Computed values

The (11-20) surface of GaSCl (space group R3m) was studied in r2SCAN+rVV10, where its surface formation energy equals 0.48 J m-2.
The (2 2 1) face of A15 Mo3Ga (space group Pm-3n) was studied in r2SCAN meta-GGA, where its surface formation energy equals 3.04 J m-2.
Within r2SCAN meta-GGA, the (2 0 -1) face of CuBeGaSe3 (space group Cm) is found to have a surface formation energy of 0.56 J m-2.
Within r2SCAN meta-GGA, the (0 0 1) face of Sr5W3O14 (space group Cc) (outermost layer Sr, subsurface Sr and O) is found to have a surface formation energy of 1.24 J m-2.
The (011) surface of Ir3Si5 (space group P21/c) (ending in Si over half a plane of Si, half a plane of Ir4Si2, Ir, half a plane of Si, Si, Si and IrSi) was studied in r2SCAN meta-GGA, where its surface formation energy equals 1.85 J m-2.
Within vdW-DF3-opt2, the (001) surface of La2PtPd2 (space group Immm) (12.1 Å film) (remark: doubtful: it includes the strain energy of another functional's geometry) is found to have a surface formation energy of 1.55 J m-2.
Within r2SCAN meta-GGA, the (112) surface of V4O7 (space group P-1) is found to have a surface formation energy of 1.11 J m-2.
The (1 1 0) face of YAg2CuF8 (space group P-1) (outermost layer F, subsurface F and 2 F) was studied in r2SCAN meta-GGA, where its surface formation energy equals 0.25 J m-2.
The (02-21) face of GaAl31Sb38 (space group R3) was studied in r2SCAN+rVV10 (remark: may be polar), where its surface formation energy equals 0.83 J m-2.
Within MACE-MPA-0 (machine-learned potential), the (1 0 1) face of Pt4PdNi5 (space group P4/mmm) (10.6-Å-thick slab) (remark: doubtful: the cells may differ in a second way, such as a distortion that only some of them made, so their differences needn't come from the stated change) is found to have a surface formation energy of 2.03 J m-2.
The (1 1 4) face of scheelite-type ErVO4 was studied in r2SCAN meta-GGA, where its surface formation energy equals 1.04 J m-2.
Within DFT (PBEsol), the (0001) face of SnNi2Se3 (space group P-3m1) (10.1-Å-thick slab) is found to have a surface formation energy of 0.32 J m-2.